{"formula": "RuRhPt2Al4", "sg": "P4mm", "xc": "r2SCAN", "unit cell volume [Å³]": 110.2, "number of atoms in the cell": 8, "volume per atom [Å³]": 13.77}
{"formula": "potassium calcium chloride", "sg": "Pm-3m", "xc": "r2SCAN+rVV10", "conventional cell volume (Z = 1) [Å³]": 150.1}
{"formula": "Cr2CuAgSbS6", "sg": "C2", "xc": "MACE-MPA-0 (machine-learned potential)", "conventional cell volume (22 atoms) [Å³]": 485.2}
{"formula": "HgZnS2", "sg": "P-3m1", "xc": "PBEsol+D3(BJ)", "remark": "doubtful: it relaxed to a cell whose proportions differ from the given one's by over 8%", "conventional cell volume (8 atoms) [Å³]": 171.1, "volume per atom [Å³]": 21.39}